compound & symmetry & theory & result \\
\hline
monoclinic SiGe₅N₈ & No. 6 & PBEsol & volume of the conventional unit cell 170.8 Å³; number of atoms in the cell 14 \\
hexagonal MnNiGa & No. 194 & MACE-MPA-0 (machine-learned potential) & unit cell volume 77.84 Å³; number of atoms in the cell 6 \\
Fr2K2OBr2 & I4/mmm & optPBE-vdW & unit cell volume 525.0 Å³; number of formula units Z 2 \\
tetragonal K₂AlInTe₄ & No. 121 & PBEsol & cell volume 513.7 Å³; number of atoms in the cell 16 \\
tetragonal K₃BC₂N₂ & No. 139 & r2SCAN+rVV10 & unit-cell volume 286.4 Å³; number of atoms in the cell 16 \\
monoclinic C₁₄H₁₃NO₄S & No. 4 & r2SCAN+rVV10 & volume of the unit cell 618.4 Å³; number of formula units Z 2; volume per atom 9.370 Å³ \\
hexagonal NiBe₃Al₂ & No. 194 & PBEsol & volume of the unit cell 124.2 Å³; number of atoms in the cell 12; volume per atom 10.35 Å³ \\
tetragonal Ge₅Sn & No. 119 & PET-OMAD-S (machine-learned potential) & unit cell volume (12 atoms) 296.0 Å³ \\
Sn2SiGe3 & P3m1 & PET-OMat-S (machine-learned potential) & unit cell volume (Z = 1) 163.6 Å³ \\
HfIrAl & F-43m & LDA & cell volume (12 atoms) 224.4 Å³; volume per atom 18.70 Å³ \\
orthorhombic LaAl & No. 63 & r2SCAN+D3 & volume of the conventional unit cell (Z = 8) 416.6 Å³ \\
V3AsN & Cmcm & r2SCAN & unit cell volume (Z = 4) 242.8 Å³ \\
trigonal Ti₂Ge₃C₅ & No. 156 & r2SCAN & cell volume (10 atoms) 124.1 Å³; volume per atom 12.41 Å³ \\
tetragonal MgInZr₈Cu₂ & No. 139 & r2SCAN-L & volume of the conventional unit cell (Z = 2) 504.8 Å³ \\
Zn2GeN2 & Pm & r2SCAN & cell volume (80 atoms) 970.4 Å³ \\
tetragonal SrHgF₄ & No. 123 & LDA & conventional cell volume (Z = 1) 85.90 Å³ \\